1. Gd2CO (space group R-3m): DFT-r2SCAN total spin moment per formula unit 14.0 μB
2. MnAl2Ge (space group Cmcm): DFT-r2SCAN total magnetic moment per formula unit 0.00 μB
3. CsCl-type RbI (space group #221): r2SCAN+rVV10 total spin moment 0.00 μB per formula unit
4. MnNi (space group P4/mmm): AM05 (remark: in its own antiferromagnetic order) total magnetic moment 0.00 μB per formula unit
5. Nb2 Ni1 Os5 (space group #38): DFT-r2SCAN total magnetic moment 0.00 μB/formula unit
6. Cu1 In2 Li1 Te4 (space group #82): r2SCAN+rVV10 total spin moment per formula unit 0.00 μB
7. Co1 La2 O6 Ru1 (space group #225): DFT-PBE (remark: another spin order may be lower) total moment μ_tot 3.69 μB per formula unit
8. Pu2 S2 Se1 (space group #71): r2SCAN+rVV10 total moment μ_tot 0.00 μB per formula unit
9. N2 Nb3 (space group #71): r2SCAN+rVV10 total magnetic moment 0.00 μB/formula unit
10. Na3TaSe4 (space group Pmn21): r2SCAN+rVV10 total moment μ_tot 0.00 μB per formula unit
11. Au1 Ir17 La27 (space group #1): DFT-r2SCAN (remark: the magnetic order is undecided) total magnetic moment per formula unit 1.67 μB
12. Ni1 O6 Sr2 Ta1 (space group #225): PBEsol+SOC total magnetic moment per formula unit 1.00 μB
13. Ag2 F6 Pd1 (space group #162): r2SCAN+rVV10 total moment μ_tot 0.00 μB per formula unit
14. As1 Co2 La1 N1 (space group #63): r2SCAN+rVV10 (remark: other calculations of this phase find no net moment) net magnetic moment 3.01 μB per formula unit
15. As1 P1 Pt1 (space group #198): DFT-r2SCAN magnetic moment 0.00 μB/formula unit
16. As1 Ir1 Li1 Sc1 (space group #216): DFT-r2SCAN total magnetic moment 0.00 μB per formula unit
17. TmTa3B8 (space group P6/mmm): DFT-r2SCAN (remark: 4f moments left out) magnetic moment 0.00 μB/formula unit
18. CuAu3Ga2Al2Te8 (space group P-4): DFT-HSE06 magnetic moment 0.00 μB per formula unit
19. B2 Co1 Ni2 Pt1 (space group #42): WC (remark: another spin order may be lower) total magnetic moment per formula unit 0.93 μB
20. Na2 O3 Ti1 (space group #148): DFT-r2SCAN total magnetic moment 0.00 μB per formula unit
21. Cs2KSnBr6 (space group I4/m): r2SCAN+rVV10 net moment per formula unit 0.00 μB
22. O15 Te1 Zn16 (space group #8): B3LYP net moment per formula unit 0.00 μB
23. Cu10 K1 Se2 (space group #123): DFT-r2SCAN magnetic moment 0.00 μB per formula unit
24. In6 O7 Si2 (space group #147): DFT-r2SCAN net moment per formula unit 0.00 μB